DFT results

Calculations on tetragonal Ni₅AlP (P4/mmm, tetragonal) with DFT (LDA) yield a unit cell volume (7 atoms) of 75.53 Å³. Calculations on orthorhombic BaAg₂GaSn (Imm2, orthorhombic) with DFT-PBEsol yield a volume of the unit cell of 241.5 Å³ and a number of formula units Z of 2. Calculations on tetragonal LiScCoH₅ (P4/nmm, tetragonal) with DFT-PBE yield a conventional cell volume (16 atoms) of 133.9 Å³. Calculations on cubic praseodymium titanate (Fd3̄m, cubic) with DFT-HSE06 yield a unit-cell volume of 1108 Å³ and a number of atoms in the cell of 88. With DFT-r2SCAN, we obtain for monoclinic ruthenium tetraphosphide (P2₁/c, monoclinic) a volume of the conventional unit cell (Z = 6) of 473.4 Å³ and a volume per atom of 15.78 Å³. Calculations on monoclinic Pd₈Ga₂Bi (C2/m, monoclinic) with DFT-r2SCAN yield a unit cell volume (Z = 2) of 348.9 Å³ and a volume per atom of 15.86 Å³. Calculations on tetragonal Hf₆Al₃Ge₄Si₃Te₂ (I4̄m2, tetragonal) with r2SCAN+rVV10 yield a unit cell volume (Z = 2) of 664.6 Å³ and a volume per atom of 18.46 Å³. With DFT-r2SCAN, we obtain for tetragonal Nb₄FeP (P4/mcc, tetragonal) a unit cell volume (Z = 2) of 189.8 Å³ and a volume per atom of 15.82 Å³. With DFT-PBEsol, we obtain for monoclinic MgZn₃SSe₃ (Cm, monoclinic) a unit cell volume of 359.1 Å³, a number of formula units Z of 2 and a volume per atom of 22.44 Å³. Calculations on rhombohedral In₄AlP₅ (R3m, rhombohedral) with DFT-r2SCAN yield a unit cell volume (hexagonal axes) of 739.7 Å³ and a number of formula units Z of 3. Calculations on tetragonal MgSiB₂ (P4₂/mmc, tetragonal) with DFT-r2SCAN yield a unit cell volume (Z = 2) of 95.60 Å³ and a volume per atom of 11.95 Å³. Calculations on orthorhombic W₂C₃ (Imm2, orthorhombic) with DFT-r2SCAN yield a conventional cell volume (10 atoms) of 114.8 Å³ and a volume per atom of 11.48 Å³. Calculations on tetragonal Hf₂ZrSnS₈ (I4̄2m, tetragonal) with DFT-PBEsol yield a cell volume V of 485.0 Å³, a number of atoms in the cell of 24 and a volume per atom of 20.21 Å³. With DFT-r2SCAN, we obtain for LiSc2NbC2 (P63/mmc) a volume of the conventional unit cell (Z = 2) of 193.7 Å³. Calculations on monoclinic sulfuric acid (C2/c, monoclinic) with rVV10 yield a unit cell volume of 303.0 Å³ and a number of formula units Z of 4. With r2SCAN+U, we obtain for monoclinic strontium iron tungstate a cell volume (Z = 2) of 253.8 Å³ and a volume per atom of 12.69 Å³. With SevenNet-0 (machine-learned potential), we obtain for orthorhombic Fe₂PtNi (Pmmm, orthorhombic) a cell volume V (4 atoms) of 49.11 Å³. With non-SCC DFTB (tight binding), we obtain for monoclinic silica (C2, monoclinic) a cell volume V of 388.9 Å³ and a number of atoms in the cell of 24. With AM05, we obtain for cubic MnCo₂Ge (Fm3̄m, cubic) a unit cell volume (Z = 4) of 180.2 Å³. Calculations on Li2CeBr2Cl4 (C2/m) with r2SCAN+rVV10 yield a cell volume (18 atoms) of 442.1 Å³. With DFT-PBEsol, we obtain for hexagonal ScNiAl (P6̄2m, hexagonal) a unit cell volume (9 atoms) of 139.2 Å³. With DFT-PBEsol, we obtain for TaIr2Cu (I4/mmm) a unit cell volume of 114.1 Å³ and a number of atoms in the cell of 8. Calculations on tetragonal Cs₂RbCu₂F₇ (I4/mmm, tetragonal) with r2SCAN+U yield a volume of the unit cell (Z = 2) of 401.0 Å³ and a volume per atom of 16.71 Å³. Calculations on HCl3 (P21/m) with r2SCAN+D3(BJ) yield a cell volume V (Z = 2) of 187.3 Å³.